{"compound": "Ir2ZnSe4", "space_group": "Fd-3m, no. 227", "method": "r2SCAN meta-GGA", "remark": "without LO-TO splitting", "ω_max(Γ) [cm⁻¹]": 250}